Calculated properties

Crystal	Space group	Functional	Result
Li2LaPuSe4	#10	r2SCAN+rVV10	field gradient Vzz (La) 3.34 ×10²¹ V/m²; field gradient's asymmetry (La) 0.27; quadrupole coupling size (La) 16.7 MHz; highest NQR line (La) 3.54 MHz
berthierite (FeSb2S4)	Pnma	r2SCAN meta-GGA	field gradient Vzz (Fe) 17.1 ×10²¹ V/m²; field gradient's asymmetry (Fe) 0.02
RbSnGeCl5	#15	r2SCAN+rVV10	field gradient Vzz (Rb) 2.87 ×10²¹ V/m²; field gradient's asymmetry (Rb) 0.04; quadrupole coupling size (Rb) 9.28 MHz; highest NQR line (Rb) 4.64 MHz; field gradient Vzz (Sn) 8.78 ×10²¹ V/m²; field gradient's asymmetry (Sn) 0.44
ErAsSe	#62	r2SCAN meta-GGA	field gradient Vzz (As) -31.9 ×10²¹ V/m²; field gradient's asymmetry (As) 0.19; quadrupole coupling size (As) 240 MHz; highest NQR line (As) 121 MHz; field gradient Vzz (Se) -3.99 ×10²¹ V/m²; field gradient's asymmetry (Se) 0.28
Sr2Au2Al	#12	r2SCAN meta-GGA	field gradient Vzz (Al) 1.51 ×10²¹ V/m²; field gradient's asymmetry (Al) 0.28; quadrupole coupling size (Al) 5.34 MHz; highest NQR line (Al) 1.58 MHz
Pd2PtBi6	P-31m	r2SCAN+rVV10	field gradient Vzz (Bi) 17.1 ×10²¹ V/m²; field gradient's asymmetry (Bi) 0.07; quadrupole coupling size (Bi) 175 MHz; highest NQR line (Bi) 29.1 MHz
Y2Pt4GeSi3	#115	r2SCAN meta-GGA	field gradient Vzz (Y) 2.71 ×10²¹ V/m²; field gradient's asymmetry (Y) 0.21; field gradient Vzz (Ge) -6.27 ×10²¹ V/m²; field gradient's asymmetry (Ge) 0.00; quadrupole coupling size (Ge) 29.7 MHz; highest NQR line (Ge) 4.95 MHz
YPt6B2	P6/mmm	r2SCAN meta-GGA	field gradient Vzz (Y) 9.98 ×10²¹ V/m²; field gradient's asymmetry (Y) 0.00; field gradient's asymmetry (B) 0.00